Calculations on Cs5CuO2Se (P4/mmm) with r²SCAN+rVV10 yield an occupation n_4p per Se atom of 5.4 and an occupied Se 4p band center relative to the valence band maximum of -1.54 eV.
With r²SCAN+rVV10, we obtain for stannic sulfide (SnS$_2$) (R-3m) an occupation n_5s per Sn atom of 1.2, an occupied Sn 5s band center relative to the valence band maximum of -7.56 eV, an occupation n_5p per Sn atom of 2.0, an occupation n_3p per S atom of 4.5 and an occupied S 3p band center relative to the valence band maximum of -1.95 eV.
Calculations on C16H15AgN4O3S (No. 2) with r²SCAN+rVV10 yield an occupation n_4d per Ag atom of 9.8, an occupied Ag 4d band center relative to the valence band maximum of -1.67 eV, an occupation n_2p per C atom of 2.9, an occupied C 2p band center relative to the valence band maximum of -5.32 eV, an occupation n_2p per O atom of 4.9 and an occupied O 2p band center relative to the valence band maximum of -3.30 eV.
With r²SCAN+U, we obtain for suzukiite (BaVSi$_2$O$_7$) an occupation n_2p per O atom of 5.1 and an occupied O 2p band center relative to the valence band maximum of -4.17 eV.
With DFT-r2SCAN, we obtain for Yb$_2$Ga (Pnma) an occupation n_5d per Yb atom of 1.6, an E$_F$-referenced center of mass of the occupied Yb 5d partial DOS of -2.12 eV, an occupation n_4f per Yb atom of 13.7, an E$_F$-referenced center of mass of the occupied Yb 4f partial DOS of -0.35 eV, an occupation n_4s per Ga atom of 1.0 and an E$_F$-referenced center of mass of the occupied Ga 4s partial DOS of -6.11 eV.
With r²SCAN+U+rVV10, we obtain for CrSn$_2$F$_6$ (P-1) an occupation n_3d per Cr atom of 4.3, an occupied Cr 3d band center relative to the valence band maximum of -1.39 eV, an occupation n_5s per Sn atom of 1.7, an occupied Sn 5s band center relative to the valence band maximum of -4.97 eV, an occupation n_5p per Sn atom of 0.9 and an occupied Sn 5p band center relative to the valence band maximum of -5.08 eV.
With r²SCAN+rVV10, we obtain for K$_3$TlIn$_2$I$_6$ (C2/m) an occupation n_3p per K atom of 6.0, an occupied K 3p band center relative to the valence band maximum of -13.38 eV, an occupation n_6s per Tl atom of 2.0, an occupied Tl 6s band center relative to the valence band maximum of -4.25 eV, an occupation n_6p per Tl atom of 0.9 and an occupation n_5s per In atom of 2.0.
Calculations on 4H-BaCrO$_3$ with r²SCAN+U yield an occupation n_5p per Ba atom of 5.9, an E$_F$-referenced center of mass of the occupied Ba 5p partial DOS of -11.28 eV, an occupation n_3d per Cr atom of 4.0, an E$_F$-referenced center of mass of the occupied Cr 3d partial DOS of -3.39 eV, an occupation n_2p per O atom of 5.0 and an E$_F$-referenced center of mass of the occupied O 2p partial DOS of -3.17 eV.
With r²SCAN+U, we obtain for Ba$_2$NiOsO$_6$ (P-3m1) an occupation n_2p per O atom of 5.1 and an E$_F$-referenced center of mass of the occupied O 2p partial DOS of -3.60 eV.
Calculations on Cr$_2$Ni$_3$Rh$_3$ (Pmmm) with DFT-r2SCAN yield an occupation n_3d per Cr atom of 4.9, an E$_F$-referenced center of mass of the occupied Cr 3d partial DOS of -2.44 eV, an occupation n_3d per Ni atom of 8.7, an E$_F$-referenced center of mass of the occupied Ni 3d partial DOS of -2.19 eV, an occupation n_4d per Rh atom of 8.3 and an E$_F$-referenced center of mass of the occupied Rh 4d partial DOS of -3.17 eV.
With DFT-r2SCAN, we obtain for La4Ni3Ir (Pmm2) an occupation n_5d per Ir atom of 8.0 and an E$_F$-referenced center of mass of the occupied Ir 5d partial DOS of -2.49 eV.
Calculations on C$_{13}$H$_9$ClO$_4$ (P2$_1$) with r²SCAN+rVV10 yield an occupation n_3p per Cl atom of 5.0 and an occupied Cl 3p band center relative to the valence band maximum of -3.92 eV.